Computed values

Ga₁₉In₁₇N₃₆:Ba (thickness 400 nm, background doping 1e17 cm⁻³) by VASP (PBE) => energy level above the valence-band maximum (VBM) 0.6657 eV, open circuit voltage (Voc) 1.44 V, photovoltaic efficiency 17.8 %